First-principles data

At the DFT (r2SCAN) level, CoNb in R-3m, #166 shows a unit cell volume (hexagonal axes) of 848.4 Å³ and a number of atoms in the cell of 60.